Computed values

At the r2SCAN with spin–orbit coupling level, NaTlO2 in R-3m (remark: The undoped crystal's own electrons and holes change the coefficient by 10 μV/K or more up to 10¹⁹ per cm³ at 900 K, and the second set's often at heavier doping and lower temperature too. Those values hang on the gap, and on giving electrons and holes the same relaxation time. r2SCAN usually makes a gap too narrow. HSE06 gives these bands a gap of 1.80 eV) shows an intrinsic Seebeck coefficient at 600 K with DOS scattering of -814 μV K⁻¹ and an intrinsic Seebeck coefficient at 900 K with DOS scattering of -517 μV K⁻¹.
According to DFT-r2SCAN, HfPd2Au4 in C2/m has a hafnium electric field gradient (Vzz) of 6.52 ×10²¹ V/m², a modulus of the hafnium nuclear quadrupole coupling e²Qq/h of 532 MHz, a highest nuclear quadrupole resonance frequency of hafnium of 113 MHz, a palladium electric field gradient (Vzz) of -6.50 ×10²¹ V/m² and a Pd-site field-gradient asymmetry parameter of 0.67.
According to r2SCAN+rVV10, TaSe in P1 (remark: the magnetic order is undecided) has a net magnetic moment μ of 0.02 Bohr magnetons per atom.
According to DFT-PBEsol, AgInZnSiTe4 in I-4 has a volume per atom of 32.3 A^3/atom.
At the MS1 level, I(S) (next to 2 Be) in MgBe2S3 in Cc (site fraction 1/18) shows a calculated largest spacing between adjacent energy levels near the Fermi level of 3.629 eV and a calculated energy gap between occupied and unoccupied states of 0.000 eV.
At the DFT-r2SCAN level, Li2GeWO6 in R3 shows an energy separation ΔE to the next valence band of 0.00 eV.
At the DFT-r2SCAN level, SrCaPd4Ge2 in P-6m2 shows a volume-specific absorption cross-section σ_abs/V of a small sphere in H₂O (400–700 nm) of 35 μm²/μm³ and a volume-specific absorption cross-section σ_abs/V of a small sphere in H₂O (700–1350 nm) of 3.9 μm²/μm³.
At the GW (G0W0 from r2SCAN) level, WO2F2 in Cmcm shows a calculated minimum direct band gap of 6.30 eV, a Z factor at the valence band edge of 0.76, a QP weight at the CBM of 0.81, a calculated E_gap with SO coupling of 4.83 eV and a calculated direct band gap with SOC of 6.06 eV.
At the DFT-r2SCAN level, Y6SnSe2S3 in C2/m shows a calculated E_gap with SO coupling of 0.00 eV.
At the DFT-r2SCAN level, K2NaScF6 in I4/m shows an energy separation ΔE to the next valence band of 0.00 eV.
At the DFT-r2SCAN level, Sc3MgCo in P21/m shows a mean Bader charge on scandium atoms of 0.97 e, a mean Bader charge on magnesium atoms of -0.96 e and a mean Bader charge on cobalt atoms of -1.94 e.
At the DFT-r2SCAN level, Bi12SnO20 in I23 shows an upper limit of the phonon spectrum of 651 1/cm, a mean vibrational frequency of 262 1/cm, a ΘD from the first moment of the phonon DOS of 503 K, a maximum phonon gap of 44 1/cm, a vibrational energy at 0 K of 48.7 meV/atom and a gravimetric heat capacity at constant volume (298 K) of 0.236 J/(g K).
At the r2SCAN+U level, BaEr2NiO5 in Immm shows a maximum atomic-sphere spin moment excluding 4f moments of 1.60 Bohr magnetons.
According to r2SCAN with HSE06 band edges, V(Se) in Cu2ZnGeSe2S2 in Pmn21 (under the most favorable growth conditions for the defect) (remark: further charges may be stable) has a defect formation energy of the 0 charge state for EF at the valence band edge of 1.61 eV.
According to rVV10, Hf2TiS5Se in Cm (+3% strain applied along the [100] axis) has an E_strain of 1.720 meV/atom and a uniaxial tensile stress (negative in compression) of 0.769 GPa.
According to DFT-r2SCAN, C4H6O7Sr in P21 has a NLO coefficient d_powder of 0.31 pm/V, a largest nonlinear optical coefficient d with fundamental and second harmonic polarised in the same direction of 0.51 pm/V and a Miller coefficient of 0.099 pm/V.
At the DFT-r2SCAN level, Co3NiAs12 in R-3 shows a cobalt 3d occupation number per atom of 7.9, a barycentre of the filled part of the Co 3d band referenced to the Fermi energy of -2.61 eV, a nickel 3d occupation number per atom of 8.7, a barycentre of the filled part of the Ni 3d band referenced to the Fermi energy of -3.28 eV, an arsenic 4s occupation number per atom of 1.7 and a barycentre of the filled part of the As 4s band referenced to the Fermi energy of -11.66 eV.
According to DFT-PBEsol, Ga5N2P2As in R3m (lattice parameters set to Al5N2P2As values) has a lowest optical phonon frequency at Γ (imaginary shown as negative) of 47.92 1/cm.
At the r2SCAN+rVV10 with HSE06 band edges level, P42/mnm FeGa3(111) deposited on P63/mmc WSe2(0001) shows an Ev(film) - Ev(substrate) of 0.33 eV and an Ec(film) - Ec(substrate) of -0.16 eV.
At the AM05 level, a Ba2AgCu(11-20) slab in R3m (6.9 Å thick) shows a DOS near EF (about ±0.2 eV) of 0.556 states/eV per atom.
According to DFT-r2SCAN, Ti2FePdSb2 in I-42d has a K0 of 106 GPa.
At the DFT-r2SCAN level, La2ZnRuO6 in P21/m shows an E above hull of 28 meV/atom, a cohesive energy per atom of 5.82 eV atom⁻¹ and a theoretical density of 7.12 g cm⁻³.
According to r2SCAN+rVV10, RbZnHTe in P21/m has a volume per atom of 29.5 A^3/atom.
At the HSE06+BSE level, KCO2H in Cmcm (under biaxial strain of +2% in the (100) plane) shows a binding energy Eb of the lowest-energy direct exciton of 3.732 eV and an EX (lowest bright state) of 5.187 eV.